Simulation summary

With HSE06, we obtain for MgMoSe4 (magnesium molybdenum selenide) (P2/c) a conventional cell volume of 281.1 Å³ and a number of formula units Z of 2.